Calculated properties

compound, theory, result
orthorhombic dimolybdenum carbide (010) on cubic lead telluride (111), r²SCAN+rVV10, shortest distance across 2.52 Å
fcc platinum(100) on orthorhombic PbBi₂S₄(001), r²SCAN+rVV10, shortest distance across 2.28 Å; interface dipole 0.713 eV
hexagonal Ti₂GaC(0001) on perovskite yttrium scandate (100), r²SCAN+rVV10, shortest distance across 1.95 Å; interface dipole 2.32 eV
"tetragonal PZT 50/50 (100) [perovskite (110)] on tetragonal barium titanate (110), coincidence cell 3", r²SCAN+rVV10, shortest distance across 1.91 Å